Simulation summary

[HSE06] Ru2AlSi in No. 123, Fe_{Ru}, site fraction 1/16: average DOS within approximately ±0.4 eV of the Fermi level = 0.275 states/eV per atom
[AM05] YScSeS in Cm: average DOS within approximately ±0.4 eV of the Fermi level = 0.344 states/eV per atom
[GAM] C15 TiCo2 in Fd-3m, Ge substituting for Ti, 12.5% Ge: average DOS within approximately ±0.4 eV of the Fermi level = 1.464 states/eV per atom, spin polarization around the Fermi energy = -38.64 %, net spin magnetic moment per cell = 17.16 Bohr magnetons, largest on-site spin moment = 1.475 Bohr magnetons
[PBEsol] MoCu5 in No. 167, v_{Cu}⁰ (next to 9 Cu and 3 Mo), 36-atom host supercell: average DOS within approximately ±0.4 eV of the Fermi level = 0.815 states/eV per atom